DFT results

With MS0, we obtain for AgIn2Sr (R3m, #160) a unit cell volume (hexagonal axes, Z = 3) of 340.8 Å³. Calculations on RhHgPb (P4/mbm) with r²SCAN+rVV10 yield a unit cell volume of 253.9 Å³, a number of atoms in the cell of 12 and a volume per atom of 21.16 Å³. With r2SCAN, we obtain for indium oxyhydroxide (Pmn21, #31) a unit cell volume of 80.32 Å³, a number of formula units Z of 2 and a volume per atom of 10.04 Å³. Calculations on Ni3Os2Al6 (Immm) with r2SCAN yield a unit cell volume of 292.4 Å³ and a number of atoms in the cell of 22. With r2SCAN, we obtain for Ag4EuPd (R3m, #160) a unit cell volume (hexagonal axes) of 354.1 Å³, a number of formula units Z of 3 and a volume per atom of 19.67 Å³. Calculations on MgZn2Ge3 (Cmmm) with r2SCAN yield a unit cell volume of 209.2 Å³ and a number of atoms in the cell of 12. Calculations on Cu7Ga2Zn2 (Imm2, #44) with r2SCAN yield a unit cell volume of 280.6 Å³ and a number of formula units Z of 2. With r2SCAN, we obtain for IrLi (P-6m2, #187) a unit cell volume of 26.53 Å³ and a number of formula units Z of 1. With r²SCAN+rVV10, we obtain for Sc2MnCo3 (P63/mmc) a unit cell volume (Z = 2) of 170.8 Å³. Calculations on chalcopyrite BeGeN2 with PBEsol yield a unit cell volume of 147.1 Å³ and a number of atoms in the cell of 16. Calculations on Ni2Ru6Sc3Y (R3m, #160) with r2SCAN yield a unit cell volume (hexagonal axes) of 572.9 Å³ and a number of atoms in the cell of 36. With PET-OMAD-S+D3(BJ) (machine-learned potential), we obtain for C2Cs2Pd (P-3m1, #164) a unit cell volume of 134.3 Å³ and a number of atoms in the cell of 5. Calculations on CoO4V (Fmm2, #42) with r2SCAN yield a unit cell volume (Z = 8) of 518.9 Å³. With PBEsol, we obtain for CoTe (I4/m) a unit cell volume of 297.1 Å³, a number of formula units Z of 8 and a volume per atom of 18.57 Å³. Calculations on scandium(III) selenide (C2/m, #12) with PBEsol yield a unit cell volume of 463.0 Å³ and a number of formula units Z of 4. With PET-OMAD-S (machine-learned potential), we obtain for N3Ta2V (Cm, #8) a unit cell volume of 119.6 Å³ and a number of atoms in the cell of 12. With rev-vdW-DF2, we obtain for BiTeTh (P4/nmm, #129) a unit cell volume (Z = 2) of 186.7 Å³. Calculations on AlAuSSe (Pmn21, #31) with WC yield a unit cell volume (8 atoms) of 155.4 Å³ and a volume per atom of 19.43 Å³. Calculations on AsCsHgRu (P4/nmm, #129) with PBEsol yield a unit cell volume of 217.8 Å³ and a number of formula units Z of 2. Calculations on Au2PtZn (I4/mmm, #139) with r2SCAN yield a unit cell volume of 258.1 Å³ and a number of formula units Z of 4. With PBEsol, we obtain for Mg2RaS2Te (Immm, #71) a unit cell volume (12 atoms) of 317.4 Å³. Calculations on 3C-silicon carbide (F-43m, #216) with PBE yield a unit cell volume of 83.99 Å³, a number of atoms in the cell of 8 and a volume per atom of 10.50 Å³. Calculations on Mg2O5Zn3 (R3m, #160) with HSE06 yield a unit cell volume (hexagonal axes) of 356.7 Å³ and a number of atoms in the cell of 30. With MACE-MPA-0+D3(BJ) (machine-learned potential), we obtain for SbAsOS2 (Cmc21) a unit cell volume (Z = 4) of 401.7 Å³ and a volume per atom of 20.08 Å³. With PBE+U, we obtain for CrKO5V (Pmn21, #31) a unit cell volume (16 atoms) of 247.2 Å³. With r2SCAN, we obtain for Cu3NbO4 (I-42m, #121) a unit cell volume (16 atoms) of 197.6 Å³ and a volume per atom of 12.35 Å³. With r2SCAN, we obtain for KEuMo2O8 (P-1) a unit cell volume (Z = 2) of 347.5 Å³. Calculations on Al10Co4IrNi3Pt2 (Cm, #8) with PBEsol yield a unit cell volume of 492.0 Å³, a number of atoms in the cell of 40 and a volume per atom of 12.30 Å³. With r2SCAN, we obtain for CoFePt (P-6m2, #187) a unit cell volume of 38.65 Å³ and a number of formula units Z of 1. With rVV10, we obtain for Br4C4S3 (P-1, #2) a unit cell volume of 492.3 Å³ and a number of atoms in the cell of 22. With MS1, we obtain for MgP2Tl2 (P63/mmc, #194) a unit cell volume of 241.5 Å³, a number of formula units Z of 2 and a volume per atom of 24.15 Å³. With r2SCAN, we obtain for Ca3Sb4Y2 (P21/c, #14) a unit cell volume of 539.1 Å³, a number of formula units Z of 2 and a volume per atom of 29.95 Å³.